formula & symmetry & case & functional & remark & result \\
\hline
Ba$_{4}$HfTi$_{3}$O$_{12}$ & I4mm, tetragonal & mobile holes (h⁺) & HSE06+SOC & - & highest power factor over relaxation time (300 K) 13 ×10¹⁰ W/(m K² s); highest power factor over relaxation time (600 K) 34 ×10¹⁰ W/(m K² s); highest power factor over relaxation time (900 K) 52 ×10¹⁰ W/(m K² s) \\
La$_{6}$Ge$_{2}$SbSe$_{3}$ & C2/m, monoclinic & - & r2SCAN+rVV10 & - & permittivity at 633 nm (ε1) 6.3; permittivity at 633 nm (ε2) 7.2 \\
La$_{2}$WO$_{6}$ & P2/c, monoclinic & - & r2SCAN & - & cohesive energy with spin-orbit coupling 6.84 eV/atom \\
Rb2K3IO6 & C2/m & - & r2SCAN & - & nearest neighbours (I–O) 1.90 Å; nearest neighbours (K–O) 2.62 Å; nearest neighbours (Rb–O) 2.77 Å \\
Y$_{3}$ONS$_{2}$ & C2/m, monoclinic & europium substitutional on yttrium, 4i position, fractional coordinates 0.2, 0, 0.67 & r2SCAN with HSE06 band edges & - & unpaired electrons (charge 0) 6; unpaired electrons (charge -1) 7 \\
Sc$_{2}$Se$_{2}$Te & Immm, orthorhombic & - & PBEsol & doubtful & mean electronic relative permittivity 12.47; long-wavelength refractive index (mean over directions) 3.531 \\
Zr$_{2}$TiS$_{6}$ & C2/m, monoclinic & at T = 300 K & r2SCAN+rVV10 & - & lattice thermal conductivity (a) 2.7 W/(m K); lattice thermal conductivity (b) 5.4 W/(m K); lattice thermal conductivity (c) 3.8 W/(m K) \\
Tc$_{2}$MnBe$_{16}$ & R3m, rhombohedral & - & r2SCAN & - & calculated band gap 0.00 eV \\